At the MACE-MPA-0 (machine-learned potential) level, α-Sn2P2O7 (P21/c) shows a volume of the unit cell (22 atoms) of 362.8 Å³.

At the r2SCAN+rVV10 level, Dy3CuSiSe7 (P63) shows a unit-cell volume of 541.0 Å³, a number of atoms in the cell of 24 and a volume per atom of 22.54 Å³.

At the SevenNet-0 (machine-learned potential) level, Hf2Ge (I4/mcm) shows a conventional cell volume of 233.4 Å³ and a number of atoms in the cell of 12.

At the HSE03 level, USb (Pm-3m) shows a volume of the conventional unit cell of 53.03 Å³, a number of atoms in the cell of 2 and a volume per atom of 26.52 Å³.

According to rev-vdW-DF2, Al2Ge2O5 (P-3m1) has a unit cell volume of 100.5 Å³, a number of formula units Z of 1 and a volume per atom of 11.17 Å³.

According to SevenNet-l3i5 (machine-learned potential), CoAu2CuSn4 (P2/m) has a volume of the unit cell of 165.4 Å³ and a number of atoms in the cell of 8.

According to BEEF-vdW, Cs3SbO4 (Imm2) has a cell volume of 455.0 Å³ and a number of atoms in the cell of 16.

According to r2SCAN+rVV10, C8H16N2O4 (P21/c) has a unit-cell volume of 471.6 Å³, a number of formula units Z of 2 and a volume per atom of 7.860 Å³.

According to HSE06, Ga2AlIn2Sb5 (R3m) has a conventional cell volume (hexagonal axes) of 942.9 Å³ and a number of formula units Z of 3.

According to HSE06, Ni3Ga (Pm-3m) (remark: doubtful) has a volume of the unit cell of 45.18 Å³ and a number of atoms in the cell of 4.

According to LDA, Ca2CdZnSe4 (R3m) has a unit-cell volume (hexagonal axes, 24 atoms) of 686.0 Å³.

According to MACE-MPA-0 (machine-learned potential), CsHO (Cmc21) has a volume of the unit cell (Z = 4) of 244.1 Å³ and a volume per atom of 20.34 Å³.

According to r2SCAN+rVV10, Al2Si2O5(OH)4 (Cc) has a volume of the conventional unit cell (Z = 4) of 650.1 Å³.

At the HSE06 level, Sr4Ru2CoNiSi4 (I-42m) shows a unit-cell volume of 574.7 Å³ and a number of formula units Z of 2.

According to r2SCAN+rVV10, PbSnTe2 (P21/m) has a unit cell volume of 264.8 Å³, a number of formula units Z of 2 and a volume per atom of 33.10 Å³.

According to PET-OMat-S (machine-learned potential), Ca2Pb4Te2Se3S (Pmmm) has a volume of the unit cell (12 atoms) of 365.9 Å³.

According to r2SCAN, Nb12IrAl3 (Pmmm) has a unit cell volume (Z = 1) of 276.8 Å³.

At the r2SCAN+rVV10 level, CdZnBe3S5 (P1) shows a volume of the unit cell of 340.6 Å³ and a number of atoms in the cell of 20.

At the r2SCAN+U+rVV10 level, Mn2SnSiO6 (P-1) shows a unit cell volume of 950.4 Å³ and a number of formula units Z of 8.

At the r2SCAN level, NbN (P-62m) shows a cell volume (Z = 3) of 68.76 Å³.

According to r2SCAN+rVV10, GaHfF7 (Pmna) has a volume of the conventional unit cell (36 atoms) of 416.5 Å³.

At the PBEsol level, In2Ga3As4Sb (R3m) shows a volume of the unit cell (hexagonal axes, 30 atoms) of 782.1 Å³ and a volume per atom of 26.07 Å³.

According to r2SCAN, LaYScAlO6 (Pc) has a unit-cell volume of 234.0 Å³ and a number of formula units Z of 2.

At the rev-vdW-DF2 level, VPt3Se6Te2 (P3m1) shows a cell volume V of 262.0 Å³, a number of formula units Z of 1 and a volume per atom of 21.83 Å³.

At the r2SCAN level, TaSe4 (P4/mcc) shows a cell volume V (Z = 2) of 228.6 Å³ and a volume per atom of 22.86 Å³.

At the r2SCAN level, Sr2Rh4InAs3 (P-4m2) shows a volume of the conventional unit cell (Z = 1) of 192.9 Å³.

According to MACE-MPA-0+D3(BJ) (machine-learned potential), MgGeO3 (P21/m) has a unit cell volume of 122.6 Å³ and a number of formula units Z of 2.

At the rev-vdW-DF2 level, BiSe2 (C2/m) shows a volume of the conventional unit cell (24 atoms) of 665.6 Å³.

At the r2SCAN+rVV10 level, K5HfTe3Cl3 (P21/m) shows a unit cell volume of 790.1 Å³ and a number of formula units Z of 2.

According to r2SCAN+rVV10, NaBa2BiTe (P4/nmm) has a volume of the conventional unit cell (Z = 2) of 393.7 Å³.

At the MACE-MPA-0 (machine-learned potential) level, Sc8Si (I4/mmm) shows a conventional cell volume of 402.9 Å³ and a number of atoms in the cell of 18.

At the SevenNet-0 (machine-learned potential) level, Si3GeO8 (C2) shows a unit cell volume of 368.7 Å³ and a number of formula units Z of 2.